Calculated properties

[r2SCAN+rVV10] CsAsCl4 in P-1: unit cell volume (24 atoms) = 730.3 Å³, volume per atom = 30.43 Å³
[DFT-r2SCAN] Sc3SnB in Pm-3m: unit cell volume (5 atoms) = 100.3 Å³
[DFT-HSE06] Ti2PtPdIn2 in P-6m2: unit cell volume = 103.1 Å³, number of atoms in the cell = 6
[HSE06+D3(BJ)] C2N2S3 in Pnma: unit cell volume = 529.9 Å³, number of atoms in the cell = 28, volume per atom = 18.93 Å³
[r2SCAN+rVV10] rock salt ScAs: unit cell volume = 162.5 Å³, number of atoms in the cell = 8, volume per atom = 20.31 Å³
[DFT-PBEsol] LaOsGe3 in I4mm: unit cell volume = 197.0 Å³, number of atoms in the cell = 10
[DFT-r2SCAN] CsCl-type MgPd in Pm-3m: unit cell volume = 31.36 Å³, number of formula units Z = 1, volume per atom = 15.68 Å³
[PET-MAD-S 1.6 (machine-learned potential)] Ba2SbVN4 in P4mm: unit cell volume (Z = 1) = 134.1 Å³
[DFT-r2SCAN] Ba8PdTe5O24 in R3m: unit cell volume (hexagonal axes, Z = 3) = 1811 Å³
[PET-MAD-S 1.6+D3(BJ) (machine-learned potential)] B2NP in P-6m2: unit cell volume (4 atoms) = 51.60 Å³
[PET-OMat-S (machine-learned potential)] SrPtAl2 in R-3m: unit cell volume (hexagonal axes) = 279.4 Å³, number of formula units Z = 3
[DFT (LDA)] ZrSiO4 in I41/amd: unit cell volume (Z = 4) = 257.0 Å³
[SOGGA] Pd2Au5Hg2 in C2/m: unit cell volume = 303.1 Å³, number of atoms in the cell = 18
[DFT-r2SCAN] Zr5Ge3 in P63/mcm: unit cell volume = 317.8 Å³, number of atoms in the cell = 16
[DFT-r2SCAN] K4NaMg3F12 in Im-3m: unit cell volume (Z = 2) = 536.4 Å³
[PET-OMat-S+D3(BJ) (machine-learned potential)] Hg3S2Se in Cmc21: unit cell volume = 650.7 Å³, number of formula units Z = 4
[SevenNet-l3i5 (machine-learned potential)] Ni7Ge2Si2 in P3m1: unit cell volume (Z = 1) = 132.3 Å³
[r2SCAN+D3(BJ)] V2Sn3Te10 in C2/m: unit cell volume (30 atoms) = 883.3 Å³
[SevenNet-l3i5 (machine-learned potential)] CdSn5Te2S4 in C2/m: unit cell volume = 639.1 Å³, number of formula units Z = 2
[DFT-r2SCAN] MoFe3B4 in Pm: unit cell volume (8 atoms) = 71.16 Å³
[DFT-r2SCAN] GdCr2Ge2 in I4/mmm: unit cell volume (10 atoms) = 183.1 Å³
[SevenNet-l3i5 (machine-learned potential)] BiRuFe2O6 in R3: unit cell volume (hexagonal axes, Z = 3) = 368.6 Å³, volume per atom = 12.29 Å³
[EAM (force field)] Pt3AuAl8 in Pm-3m: unit cell volume = 210.0 Å³, number of atoms in the cell = 12, volume per atom = 17.50 Å³
[revPBE] zinc blende InAs: unit cell volume = 242.2 Å³, number of formula units Z = 4